Calculated properties

Crystal & Symmetry & Functional & Result \\
\hline
B13N2 & C2/m & r2SCAN meta-GGA & phonon free energy F_ph(50 K) 135 meV per atom; phonon free energy F_ph(100 K) 135 meV per atom; phonon free energy F_ph(200 K) 134 meV per atom; phonon free energy F_ph(298 K) 130 meV per atom; phonon free energy F_ph(600 K) 95 meV per atom; phonon free energy F_ph(1000 K) 4 meV per atom \\
Nb2PdSe2S4 & C2/m & r²SCAN+rVV10 & phonon free energy F_ph(50 K) 40 meV per atom; phonon free energy F_ph(100 K) 38 meV per atom; phonon free energy F_ph(200 K) 23 meV per atom; phonon free energy F_ph(298 K) -2 meV per atom; phonon free energy F_ph(600 K) -118 meV per atom; phonon free energy F_ph(1000 K) -332 meV per atom \\
platinum(IV) sulfate & C2/m & r²SCAN+rVV10 & phonon free energy F_ph(50 K) 96 meV per atom; phonon free energy F_ph(100 K) 95 meV per atom; phonon free energy F_ph(200 K) 86 meV per atom; phonon free energy F_ph(298 K) 72 meV per atom; phonon free energy F_ph(1000 K) -151 meV per atom \\
Ni2FeSbO6 & R3 & r²SCAN+U & phonon free energy F_ph(50 K) 69 meV per atom; phonon free energy F_ph(100 K) 68 meV per atom; phonon free energy F_ph(200 K) 61 meV per atom; phonon free energy F_ph(298 K) 47 meV per atom; phonon free energy F_ph(600 K) -31 meV per atom; phonon free energy F_ph(1000 K) -191 meV per atom \\
lanthanum tin fluoride LaSnF7 & P21/c & r2SCAN meta-GGA & phonon free energy F_ph(50 K) 47 meV per atom; phonon free energy F_ph(100 K) 44 meV per atom; phonon free energy F_ph(200 K) 30 meV per atom; phonon free energy F_ph(298 K) 6 meV per atom; phonon free energy F_ph(600 K) -107 meV per atom; phonon free energy F_ph(1000 K) -314 meV per atom \\
Li4SrCaSi2O8 & Pbcm & r2SCAN meta-GGA & phonon free energy F_ph(50 K) 82 meV per atom; phonon free energy F_ph(100 K) 81 meV per atom; phonon free energy F_ph(200 K) 75 meV per atom; phonon free energy F_ph(298 K) 63 meV per atom; phonon free energy F_ph(600 K) -9 meV per atom; phonon free energy F_ph(1000 K) -156 meV per atom \\
barium iron oxide BaFe4O7 & P63/m & r²SCAN+U & phonon free energy F_ph(50 K) 63 meV per atom; phonon free energy F_ph(100 K) 61 meV per atom; phonon free energy F_ph(200 K) 51 meV per atom; phonon free energy F_ph(298 K) 34 meV per atom; phonon free energy F_ph(600 K) -56 meV per atom; phonon free energy F_ph(1000 K) -231 meV per atom \\
copper(II) nitrate & P-1 & r²SCAN+rVV10 & phonon free energy F_ph(50 K) 105 meV per atom; phonon free energy F_ph(100 K) 103 meV per atom; phonon free energy F_ph(200 K) 94 meV per atom; phonon free energy F_ph(298 K) 80 meV per atom; phonon free energy F_ph(1000 K) -142 meV per atom \\
copper tin fluoride Cu2SnF8 & C2/m & r2SCAN meta-GGA & phonon free energy F_ph(50 K) 51 meV per atom; phonon free energy F_ph(100 K) 48 meV per atom; phonon free energy F_ph(200 K) 35 meV per atom; phonon free energy F_ph(298 K) 13 meV per atom; phonon free energy F_ph(600 K) -94 meV per atom; phonon free energy F_ph(1000 K) -292 meV per atom \\
Na3FeS3 & P21/c & r2SCAN meta-GGA & phonon free energy F_ph(50 K) 33 meV per atom; phonon free energy F_ph(100 K) 30 meV per atom; phonon free energy F_ph(200 K) 11 meV per atom; phonon free energy F_ph(298 K) -17 meV per atom; phonon free energy F_ph(600 K) -148 meV per atom; phonon free energy F_ph(1000 K) -380 meV per atom \\
potassium thorium fluoride K5ThF9 & Cmc21 & r2SCAN meta-GGA & phonon free energy F_ph(50 K) 35 meV per atom; phonon free energy F_ph(100 K) 31 meV per atom; phonon free energy F_ph(200 K) 12 meV per atom; phonon free energy F_ph(298 K) -16 meV per atom; phonon free energy F_ph(600 K) -147 meV per atom; phonon free energy F_ph(1000 K) -378 meV per atom \\
BaAl2Sb2O7 & R32 & r2SCAN meta-GGA & phonon free energy F_ph(50 K) 69 meV per atom; phonon free energy F_ph(100 K) 66 meV per atom; phonon free energy F_ph(200 K) 54 meV per atom; phonon free energy F_ph(298 K) 34 meV per atom; phonon free energy F_ph(600 K) -61 meV per atom; phonon free energy F_ph(1000 K) -242 meV per atom \\
barium indium telluride BaIn2Te4 & Cccm & r²SCAN+rVV10 & phonon free energy F_ph(50 K) 16 meV per atom; phonon free energy F_ph(100 K) 7 meV per atom; phonon free energy F_ph(200 K) -25 meV per atom; phonon free energy F_ph(298 K) -69 meV per atom; phonon free energy F_ph(600 K) -248 meV per atom; phonon free energy F_ph(1000 K) -547 meV per atom \\
terbium arsenate & I41/amd & r2SCAN meta-GGA & phonon free energy F_ph(50 K) 72 meV per atom; phonon free energy F_ph(100 K) 71 meV per atom; phonon free energy F_ph(200 K) 61 meV per atom; phonon free energy F_ph(298 K) 44 meV per atom; phonon free energy F_ph(600 K) -42 meV per atom; phonon free energy F_ph(1000 K) -211 meV per atom \\
strontium magnesium aluminum nitride SrMg2Al2N4 & Cm & r2SCAN meta-GGA & phonon free energy F_ph(50 K) 78 meV per atom; phonon free energy F_ph(100 K) 77 meV per atom; phonon free energy F_ph(200 K) 70 meV per atom; phonon free energy F_ph(298 K) 58 meV per atom; phonon free energy F_ph(600 K) -14 meV per atom; phonon free energy F_ph(1000 K) -164 meV per atom \\
CsLiN2H4S2O6 & P-1 & r2SCAN meta-GGA & phonon free energy F_ph(50 K) 148 meV per atom; phonon free energy F_ph(100 K) 146 meV per atom; phonon free energy F_ph(200 K) 135 meV per atom; phonon free energy F_ph(298 K) 120 meV per atom; phonon free energy F_ph(600 K) 45 meV per atom; phonon free energy F_ph(1000 K) -100 meV per atom \\
barium chromium niobium oxide Ba2CrNbO6 & P63/mmc & r²SCAN+U & phonon free energy F_ph(50 K) 60 meV per atom; phonon free energy F_ph(100 K) 58 meV per atom; phonon free energy F_ph(200 K) 47 meV per atom; phonon free energy F_ph(298 K) 29 meV per atom; phonon free energy F_ph(600 K) -65 meV per atom; phonon free energy F_ph(1000 K) -246 meV per atom \\
Na2Mn(SO4)2·2H2O & P21/c & r²SCAN+U & phonon free energy F_ph(50 K) 132 meV per atom; phonon free energy F_ph(100 K) 130 meV per atom; phonon free energy F_ph(200 K) 121 meV per atom; phonon free energy F_ph(298 K) 107 meV per atom; phonon free energy F_ph(600 K) 33 meV per atom; phonon free energy F_ph(1000 K) -112 meV per atom \\
Nb6Zn7 & R-3m & r2SCAN meta-GGA & phonon free energy F_ph(50 K) 32 meV per atom; phonon free energy F_ph(100 K) 29 meV per atom; phonon free energy F_ph(200 K) 13 meV per atom; phonon free energy F_ph(298 K) -14 meV per atom; phonon free energy F_ph(600 K) -141 meV per atom; phonon free energy F_ph(1000 K) -369 meV per atom \\
gold(I) fluoride & Pnma & r²SCAN+rVV10 & phonon free energy F_ph(50 K) 37 meV per atom; phonon free energy F_ph(100 K) 33 meV per atom; phonon free energy F_ph(200 K) 14 meV per atom; phonon free energy F_ph(298 K) -15 meV per atom; phonon free energy F_ph(600 K) -144 meV per atom; phonon free energy F_ph(1000 K) -375 meV per atom \\
antifluorite potassium sulfide & - & r²SCAN+rVV10 & phonon free energy F_ph(50 K) 24 meV per atom; phonon free energy F_ph(100 K) 18 meV per atom; phonon free energy F_ph(200 K) -5 meV per atom; phonon free energy F_ph(298 K) -40 meV per atom; phonon free energy F_ph(600 K) -191 meV per atom; phonon free energy F_ph(1000 K) -451 meV per atom \\
strontium gold silicide SrAu2Si2 & I4/mmm & r2SCAN meta-GGA & phonon free energy F_ph(50 K) 27 meV per atom; phonon free energy F_ph(100 K) 21 meV per atom; phonon free energy F_ph(200 K) -3 meV per atom; phonon free energy F_ph(298 K) -39 meV per atom; phonon free energy F_ph(600 K) -190 meV per atom; phonon free energy F_ph(1000 K) -450 meV per atom \\
BaNb2N4 & Cc & r2SCAN meta-GGA & phonon free energy F_ph(50 K) 67 meV per atom; phonon free energy F_ph(100 K) 64 meV per atom; phonon free energy F_ph(200 K) 51 meV per atom; phonon free energy F_ph(298 K) 31 meV per atom; phonon free energy F_ph(600 K) -66 meV per atom; phonon free energy F_ph(1000 K) -250 meV per atom \\
iridium tungsten oxide IrWO6 & P21/c & r2SCAN meta-GGA & phonon free energy F_ph(50 K) 73 meV per atom; phonon free energy F_ph(100 K) 71 meV per atom; phonon free energy F_ph(200 K) 63 meV per atom; phonon free energy F_ph(298 K) 48 meV per atom; phonon free energy F_ph(600 K) -33 meV per atom; phonon free energy F_ph(1000 K) -196 meV per atom \\